Calculations on Hf2TiC3 (space group Cmmm) with PET-MAD-S 1.6 (machine-learned potential) yield a unit cell volume of 283.5 Å³ and a number of atoms in the cell of 24.
Calculations on MgMn₂As₂ (space group P-3m1, No. 164) with DFT (r2SCAN) yield a unit cell volume (5 atoms) of 97.55 Å³.
With rev-vdW-DF2, we obtain for In₄TeSe₂S (space group P2/m, No. 10) a conventional cell volume of 492.2 Å³, a number of atoms in the cell of 16 and a volume per atom of 30.76 Å³.
Calculations on ScGeSe (space group P4/nmm, No. 129) with r2SCAN+rVV10 yield a unit-cell volume (6 atoms) of 116.3 Å³.
With r2SCAN+U, we obtain for GaTi15O32 (space group Pm) a volume of the conventional unit cell (48 atoms) of 551.0 Å³.
With DFT (PBEsol), we obtain for Ta₃Al₂SiC₅ (space group P1, No. 1) a unit cell volume (Z = 1) of 120.6 Å³.
Calculations on Ta₂PtNiSi₄ (space group Pm, No. 6) with DFT (PBEsol) yield a cell volume of 116.2 Å³ and a number of atoms in the cell of 8.
With OFR2, we obtain for bismuth oxysulfide (space group Pnnm, No. 58) a unit cell volume of 175.8 Å³ and a number of formula units Z of 2.